DFT results

At the optB86b-vdW level, monoclinic HgSe [#15] shows a cell volume of 215.4 Å³ and a number of atoms in the cell of 8.

According to MACE-MPA-0 (machine-learned potential), rhombohedral In2SbBi [#160] has a unit cell volume (hexagonal axes) of 452.0 Å³ and a number of formula units Z of 3.

At the r²SCAN+U level, hexagonal Cs2MnVF6 [#187] shows a volume of the unit cell (Z = 2) of 341.8 Å³.

According to r²SCAN, Mg8SnSiGe2 [I4/mmm] has a unit-cell volume of 539.5 Å³ and a number of atoms in the cell of 24.